Calculated properties

* ordered Sn₀.₅Ge₀.₅S₀.₅Te₀.₅ [No. 6], -3% uniaxial strain along [010]: r2SCAN+rVV10 longest Te bond length in the first coordination shell 2.897 angstrom, average transverse strain 1.306 %
* Bi₂Te₂O₇ [No. 12], -2% uniaxial strain along [100]: DFT-r2SCAN longest Te bond length in the first coordination shell 2.210 angstrom, average transverse strain 1.178 %